Simulation summary

At the r²SCAN+U level, K2NiPuO6 (#139) shows a net magnetization of 0.20 Bohr magnetons per atom.
According to HSE06+D3, GeSb2I2 (#166) has an E_f of -0.12 eV per atom.
At the r²SCAN level, Sr2Ag2F7 (#12) shows an Ag-site Vzz of 8.20 ×10²¹ V/m², an Ag quadrupolar asymmetry parameter ηQ of 0.05, a Sr-site Vzz of 4.90 ×10²¹ V/m², a Sr quadrupolar asymmetry parameter ηQ of 0.60, an absolute value of eQV_zz/h at the strontium nucleus of 36.2 MHz and a highest NQR transition frequency for Sr of 5.85 MHz.
According to PBEsol on HSE06 bands + SOC, BeZnSe2 (#115) (-2% uniaxial strain along [001]) has an electron mobility averaged over all directions at room temperature of 221.2 cm² V⁻¹ s⁻¹, a μe along the stress axis at room temperature of 155.5 cm² V⁻¹ s⁻¹, a mean transverse electron mobility (⊥ to the loading axis, 300 K) of 254.0 cm² V⁻¹ s⁻¹, a p-type carrier mobility at room temperature (orientational average) of 111.7 cm² V⁻¹ s⁻¹, a hole mobility parallel to the applied stress at room temperature of 93.16 cm² V⁻¹ s⁻¹ and a μp (⊥ stress, avg., 300 K) of 120.9 cm² V⁻¹ s⁻¹.
According to TPSS, Ge3C (#44) has an E_f of 0.41 eV per atom.
At the r²SCAN+rVV10 level, the ZrSiTe/1L-antimonene contact shows an unrelaxed work of adhesion of 0.259 J/m^2, an interlayer distance of 3.58 angstrom, a WF of the contact of 4.89 eV and a shift of the vacuum level caused by the 2D overlayer of -0.0280 eV.
At the r²SCAN level, Li5Ca9(BO3)7F2 (P1) shows a K0 of 89 GPa.
At the r²SCAN level, α-HfF4 (at 600 K) shows a κL ∥ a (within one 100 nm grain) of 2.4 W/m-K, a lattice thermal conductivity κL of an individual 100 nm crystallite along the b axis of 2.4 W/m-K and a c-axis κph within one 100 nm crystallite of 3.4 W/m-K.
At the r²SCAN with HSE06 band edges level, Be on B's site in RbNa2BO3 (Pmmn) (remark: further charges may be stable) shows a FWHM at room temperature of the luminescence from electron capture by a centre of charge 0 of 0.74 eV.
According to PBE0, a defect pair of Ti replacing Hf and a Li interstitial defect in monoclinic HfO2 (#14) has a (2+/+) defect level above the top of the valence band of 0.63 eV, a (+/0) defect level above the top of the valence band of 3.73 eV and a (0/-) defect level above the top of the valence band of 5.29 eV.
According to r²SCAN+rVV10, PbYb2S4 (#62) has a lead 6s density of states at the Fermi energy per eV per lead atom of 0.002, a lead 6p density of states at the Fermi energy per eV per lead atom of 0.026, an ytterbium 5d density of states at the Fermi energy per eV per ytterbium atom of 0.034, an ytterbium 4f density of states at the Fermi energy per eV per ytterbium atom of 4.22 and a sulfur 3p density of states at the Fermi energy per eV per sulfur atom of 0.067.
At the HSE06 level, NaLiCu2F8 (#97) shows a calculated Eg of 3.84 eV.
At the r²SCAN+rVV10 level, Ba3Sb2 (#167) shows a Ba–Sb nearest-neighbor distance of 3.43 angstrom.
According to r²SCAN, SrCa2Ga3 (#65) has a real part of the dielectric function at 633 nm of -12 and an optical dielectric constant (imaginary part, 633 nm) of 12.
According to HSE06, YAg2Zn2V3O12 (#142) has a calculated lowest direct bandgap of 3.45 eV.
At the r²SCAN level, Ag4ZnGa7 (#164) shows a free-carrier plasma frequency of 7.35 eV, an RMS Fermi velocity of 11.0 ×10⁵ m/s, a ρλ of 10.5 ×10⁻¹⁶ Ω m², a minimum plasma frequency of 5.56 eV, a maximum plasma frequency of 8.10 eV and a resistivity–mean free path product along the best axis of 8.85 ×10⁻¹⁶ Ω m².
According to PET-OMat-S (machine-learned potential), LaLu5Ru4Ni2 (#139) has an atomic volume of 18.9 Å3/atom.
According to r²SCAN, BaCa3Au2 (#12) has a barium 5d density of states at the Fermi energy per eV per barium atom of 0.98, a calcium 3d density of states at the Fermi energy per eV per calcium atom of 0.51 and a gold 5d density of states at the Fermi energy per eV per gold atom of 0.029.
According to PET-OMat-S (machine-learned potential), LiNbO3-type LiTaO3 (at 5 GPa) has a direction-averaged lattice contribution to the thermal conductivity at room temperature of 8.456 W/m-K, a lattice thermal conductivity perpendicular to the c axis at room temperature of 7.349 W/m-K, a c-axis κ_lat at room temperature of 10.67 W/m-K and a lattice thermal conductivity (κxx + κyy + κzz)/3 at room temperature with one isotope per element of 8.477 W/m-K. Experiment gives LiTaO3 (R3c) at ambient pressure a thermal conductivity of 4.2 W/(m K) (single crystal). Experiment gives LiTaO3 (trigonal, R3c) at ambient pressure a thermal conductivity of 4.4 W/(m K).
At the PBEsol level, UCr2 (Fd-3m) shows a lowest optical-branch frequency at the BZ center (negative for an imaginary mode) of 50.66 cm-1.
According to r²SCAN, MnAu4Bi (P4/mmm) has a reflectance at 450 nm of 55 %, a reflectance at 550 nm of 65 %, a reflectance at 633 nm of 67 % and a reflectance at 650 nm of 68 %.
According to r²SCAN+D3(BJ), Au4H4SeS3 (#8) has an a-axis length of 11.91 angstrom, a lattice parameter b of 7.031 angstrom, a c of 6.206 angstrom, a crystallographic density Dx of 7.207 g/cc, an average nearest-neighbor distance ⟨dNN⟩ of 1.695 angstrom and an interaxial angle β in the conventional cell of 120.9 degrees.
At the r²SCAN level, Sr3InTi2O9 (P-3m1) shows an interband ε2 at 0.5 eV of 4.6, an interband ε2 at 0.75 eV of 2.1, an interband ε2 at 1 eV of 0.79, an interband ε2 at 1.25 eV of 0.20, an interband ε2 at 1.5 eV of 0.10 and an interband ε2 at 2 eV of 0.07.
At the LDA level, ScPdP (F-43m) shows a calculated Eg of 0.65 eV.